r2SCAN+U predicts that TaVO4 (space group I41md) has a total magnetic moment per formula unit of 0.00 μB.
HSE06 gives ErZrTi2P2 (space group I4mm) (remark: another spin order may be lower) a total spin moment of 4.30 μB/formula unit.
r2SCAN+rVV10 gives RbBe2F5 (space group P321) a total magnetic moment of 0.00 μB per formula unit.
r2SCAN+rVV10 predicts that NaZnP (space group R3m) has a net moment of 0.00 μB/formula unit.